Computed values

Crystal, Symmetry, Functional, Remark, Result
cubic MoCo, Pm-3m, EAM (force field), not the ground state, volume of the conventional unit cell 27.40 Å³; number of atoms in the cell 2; volume per atom 13.70 Å³
triclinic Re2Sb4O13, P-1, r2SCAN+rVV10, -, unit cell volume 590.9 Å³; number of formula units Z 2
monoclinic SrGeO3, P2_1/c, DFT-r2SCAN, -, conventional cell volume (Z = 8) 593.2 Å³
tetragonal Rb2Cd2F4BrCl, I4mm, PET-MAD-S 1.6 (machine-learned potential), -, unit cell volume 471.7 Å³; number of formula units Z 2; volume per atom 23.59 Å³
trigonal Sc2In3Ga3N8, P3m1, Hartree-Fock, -, unit cell volume 221.6 Å³; number of formula units Z 1
rutile-type ZrO2, P42/mnm, WC, -, unit cell volume (6 atoms) 76.58 Å³; volume per atom 12.76 Å³
hexagonal TeO3, P6_322, optB88-vdW, -, conventional cell volume (8 atoms) 90.94 Å³
hexagonal YHfAl6, P-6m2, DFT-PBEsol, -, unit-cell volume 142.5 Å³; number of atoms in the cell 8; volume per atom 17.81 Å³
GaNbO3, C2/m, DFT-r2SCAN, -, unit-cell volume (Z = 8) 682.4 Å³; volume per atom 17.06 Å³
Al2SiGeP2, Cm, r2SCAN+D3(BJ), -, cell volume V 248.9 Å³; number of formula units Z 2
ThAgPO, P4/nmm, DFT-r2SCAN, -, conventional cell volume (Z = 2) 139.6 Å³; volume per atom 17.45 Å³
Nb10FeCo, I4/mmm, HSEsol, -, volume of the unit cell (Z = 2) 397.7 Å³; volume per atom 16.57 Å³
trigonal BS, P-3m1, rev-vdW-DF2, -, unit cell volume 55.13 Å³; number of atoms in the cell 4
WCrGe2Si2, Amm2, MACE-MPA-0 (machine-learned potential), -, unit cell volume (Z = 2) 166.3 Å³; volume per atom 13.86 Å³
hexagonal KF, P6_3/mmc, DFT-r2SCAN, -, volume of the unit cell 74.72 Å³; number of formula units Z 2; volume per atom 18.68 Å³
PtAuCuZn, Pmmm, rMS-RPBEl, -, conventional cell volume 56.88 Å³; number of formula units Z 1; volume per atom 14.22 Å³
hexagonal BaTaS3, P6_3/mmc, DFT-r2SCAN, -, conventional cell volume (10 atoms) 236.7 Å³
tetragonal LaPtGeN, P4/nmm, PET-OMat-S (machine-learned potential), -, volume of the conventional unit cell 142.7 Å³; number of atoms in the cell 8
trigonal NaAgPtF6, P312, M06-SX, -, volume of the conventional unit cell (9 atoms) 133.8 Å³
rutile TiO2, -, SevenNet-l3i5 (machine-learned potential), -, unit-cell volume 64.21 Å³; number of atoms in the cell 6
PtS2Cl2, C2/m, rev-vdW-DF2, -, volume of the conventional unit cell 207.7 Å³; number of formula units Z 2
tetragonal ZrWO5, I4mm, DFT-PBE, -, cell volume (14 atoms) 275.5 Å³
triclinic C4H12F2Ga2N2O8P2, P-1, r2SCAN+rVV10, -, cell volume V (Z = 1) 270.1 Å³; volume per atom 8.440 Å³
monoclinic ZrMo2O8, C2/c, DFT-PBEsol, -, cell volume 568.5 Å³; number of atoms in the cell 44
hexagonal BaTaO3, P6_3/mmc, DFT-PBEsol, -, unit-cell volume 418.0 Å³; number of formula units Z 6
Ga2Al2P3Sb, R3m, GFN1-xTB (tight binding), -, "cell volume (hexagonal axes, 24 atoms) 551.7 Å³"
lawrencite (FeCl2), R-3m, revTPSS, it relaxed far from the starting structure, cell volume (hexagonal axes) 237.4 Å³; number of formula units Z 3
tetragonal VNi2Si3, I-42d, DFT-r2SCAN, -, volume of the conventional unit cell 318.7 Å³; number of atoms in the cell 24
orthorhombic Y4CoTe, Pnma, DFT-r2SCAN, -, unit cell volume (24 atoms) 631.0 Å³
monoclinic Sc3In2Te6, C2/m, r2SCAN+rVV10, -, cell volume V 677.6 Å³; number of formula units Z 2
monoclinic HfZrTi2S8, C2/m, DFT-PBE, -, unit cell volume 520.9 Å³; number of formula units Z 2
Heusler ZrNi2In, Fm-3m, DFT-PBEsol, -, cell volume (Z = 4) 242.0 Å³